compound; symmetry; theory; result; experiment
Br1 Cs2 F6 W1; #12; r2SCAN+U; site moments (W) 0.44 μB; -
Eu1 H6 Mg2; #123; r2SCAN; site moments (Eu) 6.69 μB; -
Ag2 Br6 Na1 Pu1; #148; r2SCAN+rVV10; site moments (Pu) 4.81 μB; -
Ni3 Pt1; #139; r2SCAN; site moments (Pt) 0.40 μB; -
Ag3 Cl6 Ni1; #148; r2SCAN+U; site moments (Ag) -0.14 μB; -
Ag1 F4 Mn1; #109; r2SCAN+U; "site moments (Ag) -0.04 μB; site moments (Mn) 3.33 μB"; -
Sr2ZnFeO6; Fm-3m; r2SCAN+U; "site moments (Fe) 2.67 μB; site moments (O) 0.16 μB"; -
PbCu(SO4)(OH)2; P21/m; r2SCAN+U+rVV10; site moments (Cu) 0.72 μB; "PbCu(SO4)(OH)2 (phase not stated): ordered moment 0.5 μB (single crystal, for Cu, 1.7 K, approximate; incommensurate helical structure, neutron diffraction)"
Fe3 Te4; #148; r2SCAN; site moments (Fe) 2.68 μB; -
Ni2 P1 Rh4 Sc2; #139; r2SCAN; "site moments (Ni) 0.18 μB; site moments (Rh) 0.06 μB"; -
Mn3Fe2; P4132; r2SCAN; site moments (Fe) 2.35 μB; -
K3PuO4(OH)2·2H2O; #14; r2SCAN+U; site moments (Pu) 0.98 μB; -